| Formula | Space group | Functional | Remark | Result |
|---|---|---|---|---|
| tetragonal Cr5 Mg1 S8 | #119 | r²SCAN | - | maximum local magnetic moment 3.26 μB; saturation magnetization 0.72 T; energy of the lowest non-ferromagnetic order relative to the ferromagnetic state 8 meV per magnetic atom |
| orthorhombic Al2 Ni2 Si2 Ta1 Ti1 | #25 | HSE12 | doubtful: the cell and its end members may not have kept one structure | formation energy referenced to the Pmm2 phases of TiTaNi2Al4 and TiTaNi2Si4 38.93 meV/atom |
| tetragonal Br5 Cs1 K2 Mn1 | #140 | r²SCAN+U+rVV10 | - | valence-band separation Ev1 − Ev2 within the VBM spin channel 0.05 eV |
| WMnPt14 | P4/mmm | r²SCAN | - | volume 15 Å^3/atom |